Computed values

[r²SCAN] orthorhombic intermetallic EuAu₃ (Cmcm): shortest Au–Au distance = 2.75 Å, nearest-neighbour bond length d(Eu–Au) = 3.12 Å
[r²SCAN] orthorhombic palladium copper antimonide (Pd₁₄CuSb) (Amm2): nearest-neighbour bond length d(Pd–Cu) = 2.70 Å, nearest-neighbour bond length d(Pd–Sb) = 2.70 Å, shortest Pd–Pd distance = 2.73 Å
[r²SCAN] monoclinic rubidium iridium fluoride (Rb₃IrF₇) (Cm): nearest-neighbour bond length d(Ir–F) = 1.93 Å, nearest-neighbour bond length d(Rb–F) = 2.72 Å
[r²SCAN] tetragonal yttrium niobium iridium germanide (Y₂NbIr₄Ge₃) (P-4m2): nearest-neighbour bond length d(Ir–Ge) = 2.43 Å, nearest-neighbour bond length d(Nb–Ir) = 2.56 Å, nearest-neighbour bond length d(Y–Ge) = 3.12 Å
[r2SCAN+rVV10] C4H9Br3FMnN (P21): nearest-neighbour bond length d(N–H) = 1.03 Å, nearest-neighbour bond length d(H–C) = 1.09 Å, nearest-neighbour bond length d(C–F) = 1.41 Å, nearest-neighbour bond length d(H–Br) = 2.49 Å, nearest-neighbour bond length d(Mn–Br) = 2.65 Å
[r²SCAN] LaGa (P212121): shortest Ga–Ga distance = 2.62 Å, nearest-neighbour bond length d(La–Ga) = 3.11 Å
[r²SCAN] Ba3Pd4Ge2 (C2/m): nearest-neighbour bond length d(Pd–Ge) = 2.55 Å, nearest-neighbour bond length d(Ba–Pd) = 3.28 Å
[r2SCAN+rVV10] NaCaBiBr6 (P-31c): nearest-neighbour bond length d(Bi–Br) = 2.87 Å, nearest-neighbour bond length d(Ca–Br) = 2.88 Å, nearest-neighbour bond length d(Na–Br) = 2.97 Å
[r2SCAN+rVV10] triclinic gadolinium cobalt chloride (Gd₆CoCl₁₀) (P-1): nearest-neighbour bond length d(Gd–Co) = 2.52 Å, nearest-neighbour bond length d(Gd–Cl) = 2.67 Å
[r²SCAN] cubic yttrium nitride (Y₄N₃) (Pm-3m): nearest-neighbour bond length d(Y–N) = 2.45 Å
[r²SCAN] Mg2CoRuP2 (Ibam): nearest-neighbour bond length d(Co–P) = 2.28 Å, nearest-neighbour bond length d(Ru–P) = 2.37 Å, nearest-neighbour bond length d(Mg–P) = 2.62 Å
[r²SCAN] monoclinic intermetallic Fe₄RhPd₅ (C2/m): nearest-neighbour bond length d(Fe–Pd) = 2.60 Å, nearest-neighbour bond length d(Fe–Rh) = 2.65 Å
[r2SCAN+rVV10] Ni3FeSe8 (C2/m): nearest-neighbour bond length d(Ni–Se) = 2.37 Å, nearest-neighbour bond length d(Fe–Se) = 2.39 Å
[r²SCAN] monoclinic intermetallic MgRh₅ (Cm): nearest-neighbour bond length d(Mg–Rh) = 2.62 Å, shortest Rh–Rh distance = 2.62 Å
[r²SCAN] hexagonal sodium mercury oxide (Na₆HgO₄) (P6₃mc): nearest-neighbour bond length d(Hg–O) = 2.18 Å, nearest-neighbour bond length d(Na–O) = 2.24 Å
[r²SCAN] tetragonal intermetallic SrPd₈Ga₄ (I4/mmm): nearest-neighbour bond length d(Pd–Ga) = 2.59 Å, nearest-neighbour bond length d(Sr–Pd) = 3.03 Å
[r2SCAN+U+rVV10] triclinic rubidium potassium tungsten chloride (Rb₂KWCl₈) (P-1): nearest-neighbour bond length d(W–Cl) = 2.30 Å, nearest-neighbour bond length d(K–Cl) = 2.95 Å, nearest-neighbour bond length d(Rb–Cl) = 3.13 Å
[r2SCAN+rVV10] orthorhombic strontium tin telluride (SrSn₃Te₄) (Cmmm): nearest-neighbour bond length d(Sn–Te) = 3.17 Å, nearest-neighbour bond length d(Sr–Te) = 3.27 Å
[r²SCAN] Ca4NiCu3 (Pmm2): nearest-neighbour bond length d(Ni–Cu) = 2.39 Å, shortest Cu–Cu distance = 2.42 Å, nearest-neighbour bond length d(Ca–Ni) = 2.90 Å, nearest-neighbour bond length d(Ca–Cu) = 2.93 Å
[r2SCAN+rVV10] monoclinic Cs₂US₂Cl₄ (C2/m): nearest-neighbour bond length d(U–S) = 2.35 Å, nearest-neighbour bond length d(U–Cl) = 2.60 Å, nearest-neighbour bond length d(Cs–Cl) = 3.63 Å
[r²SCAN] trigonal BiB₂O₄(OH) (P3₁): nearest-neighbour bond length d(H–O) = 0.97 Å, nearest-neighbour bond length d(B–O) = 1.46 Å, nearest-neighbour bond length d(Bi–O) = 2.20 Å
[r²SCAN] monoclinic K₂P₂O₅F₂ (C2/c): nearest-neighbour bond length d(P–O) = 1.48 Å, nearest-neighbour bond length d(P–F) = 1.58 Å, nearest-neighbour bond length d(K–O) = 2.71 Å
[r²SCAN] Sr2Ca(BO3)2 (R-3m): nearest-neighbour bond length d(B–O) = 1.38 Å, nearest-neighbour bond length d(Ca–O) = 2.29 Å, nearest-neighbour bond length d(Sr–O) = 2.70 Å
[r2SCAN+rVV10] hexagonal intermetallic KZnBi (P6₃/mmc): nearest-neighbour bond length d(Zn–Bi) = 2.68 Å, nearest-neighbour bond length d(K–Zn) = 3.75 Å